Calculated properties

VTaB (space group Pnma) was studied in DFT-r2SCAN, where its bulk modulus B_0 equals 261 GPa.
Within DFT-r2SCAN, gold-197 Mössbauer spectra of AuAgPdMg (space group F-43m) is found to have a QS(Au) of 0.00 mm/s.